Calculated properties

Calculations on Cu₂Zn₈Al (C2/m) with r2SCAN yield a volume of the conventional unit cell (Z = 2) of 302.3 Å³. With r²SCAN+rVV10, we obtain for ZrW₂SeS₅ (Cm) a cell volume of 358.5 Å³, a number of formula units Z of 2 and a volume per atom of 19.92 Å³.